Simulation summary

crystal  space group  functional  absorption cross section per particle volume (C$_{abs}$/V) for a small sphere immersed in water, 400 to 700 nm [μm²/μm³]  absorption cross section per particle volume (C$_{abs}$/V) for a small sphere immersed in water, 700 to 1350 nm [μm²/μm³]
Hf6C5  C2/m  r2SCAN  14  7.3
Sc$_{6}$TcTl$_{2}$  P$\bar{6}$2m  r2SCAN  16  6.2
SrTiNiP$_{2}$  I$\bar{4}$m2  r2SCAN  14  4.9
YMgAgIn  F$\bar{4}$3m  r2SCAN  14  6.4
SrLaPd$_{5}$Ge$_{2}$  P4/mmm  r2SCAN  21  7.4
Ru$_{2}$Ir$_{3}$  C2/c  r2SCAN  6.4  3.1
CrMn$_{3}$Co$_{4}$  I4/mmm  r2SCAN  12  3.2
Hf$_{6}$Zn$_{5}$In  Immm  r2SCAN  15  5.0